DFT results

R-3m Sb(0001) on R-3 In6WO12(11-20); r2SCAN+rVV10; shortest distance across: 2.11 Å; interface dipole: -0.0832 eV
WB(001)/TeO2(101) junction; r2SCAN+rVV10; shortest distance across: 1.43 Å; interface dipole: 0.0961 eV
Im-3m Fe(100) on Fm-3m MgO(100); r2SCAN+rVV10; shortest distance across: 2.10 Å; interface dipole: 1.88 eV
LuMg(100)/rhombohedral Al2O3(11-23) junction; r2SCAN+rVV10; shortest distance across: 2.21 Å; interface dipole: 0.60 eV
Cu(111)/ThS2(001) junction; r2SCAN+rVV10; shortest distance across: 2.40 Å; interface dipole: 1.07 eV
V(110)/CaMoO4(001) junction; r2SCAN+rVV10; shortest distance across: 1.94 Å; interface dipole: 1.03 eV
NiSi(111)/SiSe2(100) junction; r2SCAN+rVV10; shortest distance across: 2.29 Å; interface dipole: 0.45 eV
VRh3(100)/Ba2In2O5(100) junction; r2SCAN+rVV10; shortest distance across: 1.67 Å; interface dipole: 0.790 eV
Nb5N6(0001)/SrSe(100) junction; r2SCAN+rVV10; shortest distance across: 2.59 Å; interface dipole: 1.41 eV
WSi2(001)/hexagonal CdSe(11-20) junction; r2SCAN+rVV10; shortest distance across: 2.38 Å; interface dipole: -0.19 eV
Cu2SiS3(010)/SiO2(100) [I-42d] junction; r2SCAN+rVV10; shortest distance across: 1.62 Å
P-6m2 TaN(10-10) on Fm-3m Cs2SnCl6(100); r2SCAN+rVV10; shortest distance across: 3.29 Å; interface dipole: 0.210 eV
TiSb2(110)/rhombohedral Ga2O3(01-12) junction; r2SCAN+rVV10; shortest distance across: 1.91 Å; interface dipole: 0.60 eV
I41/amd YSi2(001) on P-4m2 InGaAs2(100) [zincblende (110)]; r2SCAN+rVV10; shortest distance across: 2.38 Å; interface dipole: -0.232 eV
CaNb2O4(100)/AlGaAs2(100) [zincblende (110)] junction; r2SCAN+rVV10; shortest distance across: 2.62 Å
V3Sb(100)/hexagonal CdS(11-20) junction; r2SCAN+rVV10; shortest distance across: 2.27 Å; interface dipole: -1.33 eV